Simulation summary

Formula & Symmetry & Functional & Result \\
\hline
NaCa$_{3}$IrO$_{6}$ & R$\bar{3}$c & r2SCAN meta-GGA & unit-cell volume (hexagonal axes, 66 atoms) 821.0 Å³; volume per atom 12.44 Å³ \\
Rb$_{2}$Pd$_{3}$Se$_{4}$ & Fddd & PET-OMAD-S (machine-learned potential) & cell volume V (Z = 8) 1901 Å³; volume per atom 26.41 Å³ \\
TiNbWAl$_{9}$ & Fmm2 & r2SCAN meta-GGA & unit-cell volume 735.9 Å³; number of atoms in the cell 48 \\
V$_{2}$Os$_{3}$ & I4/mmm & PET-OMat-S (machine-learned potential) & unit cell volume 141.1 Å³; number of formula units Z 2 \\
Sr$_{2}$In$_{2}$Al & C2/m & MACE-MPA-0 (machine-learned potential) & volume of the conventional unit cell 622.3 Å³; number of formula units Z 4 \\
In$_{2}$O & Pn$\bar{3}$m & r2SCAN+D3(BJ) & unit cell volume (Z = 2) 124.9 Å³; volume per atom 20.81 Å³ \\
Mg$_{2}$PbHg$_{4}$Se$_{7}$ & R3m & PET-OMat-S (machine-learned potential) & unit-cell volume (hexagonal axes) 1298 Å³; number of atoms in the cell 42; volume per atom 30.90 Å³ \\
NbZrTa$_{2}$N$_{4}$ & Pmm2 & MACE-MPA-0 (machine-learned potential) & unit cell volume (8 atoms) 88.58 Å³ \\
CoPt$_{4}$Pd$_{3}$Si$_{8}$ & Pm & r2SCAN meta-GGA & unit-cell volume 232.2 Å³; number of atoms in the cell 16; volume per atom 14.51 Å³ \\
MgNiPd$_{3}$Ag$_{4}$ & Imm2 & SevenNet-l3i5 (machine-learned potential) & cell volume V 293.1 Å³; number of formula units Z 2; volume per atom 16.28 Å³ \\
MgLaZnIn & F$\bar{4}$3m & PET-MAD-S 1.6 (machine-learned potential) & volume of the unit cell (Z = 4) 386.3 Å³; volume per atom 24.14 Å³ \\
Ni & P6$_{3}$/mmc & r2SCAN meta-GGA & unit cell volume 42.19 Å³; number of atoms in the cell 4 \\
Sr$_{4}$GeN$_{4}$ & P2$_{1}$/c & r2SCAN meta-GGA & unit cell volume 658.4 Å³; number of formula units Z 4; volume per atom 18.29 Å³ \\
Cu5Be2In & P4/mmm & r2SCAN meta-GGA & volume of the conventional unit cell (8 atoms) 93.20 Å³ \\
RbLiZnO$_{2}$ & I$\bar{4}$m2 & PET-OMAD-S+D3(BJ) (machine-learned potential) & cell volume (Z = 2) 131.8 Å³; volume per atom 13.18 Å³ \\
Nb$_{4}$Ag$_{3}$ & P6/mmm & r2SCAN meta-GGA & cell volume V (Z = 1) 124.0 Å³; volume per atom 17.72 Å³ \\
ordered Ti$_{0.5}$Hf$_{0.5}$C & P4/mmm & DFT-LDA & cell volume 43.47 Å³; number of atoms in the cell 4 \\
RbMnBr2Cl2 & R-3 & DFT (PBE) & unit-cell volume (hexagonal axes, Z = 9) 1732 Å³ \\
Mn$_{2}$I$_{3}$F & C2 & r2SCAN+U+rVV10 & volume of the conventional unit cell 372.5 Å³; number of atoms in the cell 12 \\
KBrO$_{3}$ & R3m & DFT (PBEsol) & cell volume V (hexagonal axes, 15 atoms) 249.7 Å³ \\
ordered Zr$_{0.5}$Ti$_{0.5}$VSi$_{4}$ & C222 & r2SCAN meta-GGA & volume of the conventional unit cell 333.8 Å³; number of atoms in the cell 24 \\
Ta$_{8}$Pt & I4/mmm & r2SCAN+D3(BJ)-ATM & unit cell volume (Z = 2) 314.6 Å³; volume per atom 17.48 Å³ \\
Na$_{3}$CuF$_{4}$ & R3m & r2SCAN+rVV10 & volume of the conventional unit cell (hexagonal axes, Z = 6) 595.2 Å³ \\
zinc-blende TiC & - & SevenNet-l3i5 (machine-learned potential) & cell volume V 105.9 Å³; number of formula units Z 4 \\
In4AlSb4As & I-4m2 & DFT (PBEsol) & cell volume V (20 atoms) 644.0 Å³ \\
Mg$_{4}$Zr$_{4}$NiPd$_{7}$ & Cm & DFT (PBEsol) & volume of the unit cell (32 atoms) 551.8 Å³ \\
NaAlPH & P6$_{3}$mc & optPBE-vdW & cell volume 141.0 Å³; number of formula units Z 2 \\
CoNi2Si6 & P-3m1 & DFT (PBE) & unit cell volume 118.0 Å³; number of formula units Z 1 \\
CaCoRh$_{2}$O$_{5}$ & Cmcm & r2SCAN+U & volume of the unit cell (Z = 4) 387.7 Å³; volume per atom 10.77 Å³ \\
Ti$_{5}$Mo$_{4}$Cu & P4/mmm & r2SCAN meta-GGA & cell volume 155.1 Å³; number of atoms in the cell 10; volume per atom 15.51 Å³ \\
Ca$_{2}$Cu$_{3}$Al & P6$_{3}$/mmc & r2SCAN meta-GGA & conventional cell volume 216.7 Å³; number of formula units Z 2 \\
ordered Ba$_{0.5}$Ca$_{0.5}$ZrO$_{3}$ & Fm$\bar{3}$m & DFT (PBEsol) & unit-cell volume 568.3 Å³; number of atoms in the cell 40 \\